DFT results

| crystal | symmetry | functional | effective mass of electrons [m_e] |
|---|---|---|---|
| ThRb2Br5Cl | I4mm, tetragonal | r²SCAN+rVV10 | 19.00 |
| Na4Dy3ErSe8 | R-3m | r²SCAN+rVV10 | 0.52 |
| LaLiS2 | R-3m, rhombohedral | PBEsol | 0.51 |
| Mn3Ca3N5 | P-1, triclinic | r2SCAN | 3.50 |